DFT results

DFT-HSE06 predicts that CaTm2Ge4O12 [P4/nbm] has a unit-cell volume of 502.0 Å³ and a number of formula units Z of 2.

PET-MAD-S 1.6 (machine-learned potential) gives Bi3Se2S [P-3m1] a unit-cell volume of 162.7 Å³ and a number of formula units Z of 1.